Formula & Space group & Method & Magnetic moment per atom [μ_B/atom] \\
\hline
Sr2LaIrO6 & R-3 & DFT (r2SCAN) & 0.20 \\